Computed values

Task: estimate the r²SCAN result for La2TiNbN5 (Cmc21).
Answer: shortest Ti–N bond length 1.87 angstrom, shortest Nb–N bond length 1.90 angstrom and shortest La–N bond length 2.47 angstrom

Q: What does r²SCAN give for N in place of C at the interface of SiO2 on 4H-SiC(0001) (0.58×10¹⁴ per cm²) (remark: a nearly equal site gives another shift; an idealized interface; this method failed its lab check)?
A: The segregation energy from bulk 4H-SiC is -0.29 eV.

Q: What does HSE give for N4 Sm2 U1 (Pbam) (remark: 4f levels left out)?
A: The theoretical band gap Eg is 2.36 eV.

Task: estimate the r²SCAN result for KCuZrS3 (Cmcm) (at 300 K).
Answer: cubic-to-harmonic force ratio in percent at classical thermal displacements 22, 4ph percentage of the scattering rate of heat-carrying modes 17 and off-diagonal contribution to lattice thermal conductivity in percent 8

Task: estimate the GGA-PBEsol result for ordered In0.75Al0.25P (I-42m) (-0.8% biaxial strain parallel to (100)) (remark: without LO-TO splitting).
Answer: top zone-centre optical mode 418 cm-1

Task: estimate the r²SCAN result for Pt12InSb3 (Fmm2).
Answer: partial DOS of Pt 5d states at EF per eV and Pt atom 0.36, partial DOS of In 5s states at EF per eV and In atom 0.024, partial DOS of In 5p states at EF per eV and In atom 0.067, partial DOS of Sb 5s states at EF per eV and Sb atom 0.032 and partial DOS of Sb 5p states at EF per eV and Sb atom 0.26

Q: What does r²SCAN give for Cu3Al (Immm)?
A: The density of electronic states at εF is 0.30 per eV per atom.

Q: What does LDA give for black P (Cmce) (uniaxial strain ε = -1.5% along [100])?
A: The wavenumber of the lowest-lying optical phonon at the Brillouin zone centre (negative if imaginary) is 113.8 cm-1.

Task: estimate the r²SCAN result for Al3 Ge1 La2 (P-6m2).
Answer: mean imaginary part of the interband dielectric function from 800 to 2500 nm 19

Task: estimate the HSE result for the (110) surface of WPd4Au (Pmmm) (9.1 Å film).
Answer: work function Φ 4.91 eV

Q: What does r²SCAN give for ordered CdSe0.5Te0.5 (R3m) (remark: without LO-TO splitting)?
A: The top zone-centre optical mode is 188 cm-1.

Q: What does r2SCAN+rVV10 give for CuC10N2H8I2Cl2 (P-1)?
A: The main component Vzz of the EFG tensor at Cl is 12.0 ×10²¹ V/m², the asymmetry parameter of the electric field gradient at Cl is 0.39, the unsigned quadrupole coupling constant (QCC) of Cl is 23.7 MHz and the highest pure quadrupole resonance frequency of chlorine is 12.1 MHz.